Q: What does r²SCAN+U give for Cr2GeO4F2 (space group Pnma)?
A: The shear elastic modulus is 74.0 GPa, the Young's modulus is 185 GPa, the Poisson's ratio (μ) is 0.25, the volumetric mass density is 4.68 g/cc, the bulk modulus under hydrostatic loading is 122 GPa and the universal anisotropy index A^U is 0.27.

Task: estimate the r²SCAN result for La3AlGe (space group Pmc21).
Answer: shear elastic modulus 27 GPa and Young's modulus 68 GPa

Task: estimate the r²SCAN+rVV10 result for NdTe2 (neodymium ditelluride) (space group P4/nmm).
Answer: shear elastic modulus 28.1 GPa, Young's modulus 73.3 GPa, Poisson's ratio (μ) 0.30, volumetric mass density 7.22 g/cc, bulk modulus under hydrostatic loading 61.9 GPa and universal anisotropy index A^U 0.35

Q: What does r²SCAN give for ScMnNi4 (space group F-43m)?
A: The shear elastic modulus is 76.6 GPa, the Young's modulus is 199 GPa, the Poisson's ratio (μ) is 0.30, the volumetric mass density is 7.30 g/cc, the bulk modulus under hydrostatic loading is 164 GPa and the universal anisotropy index A^U is 0.13.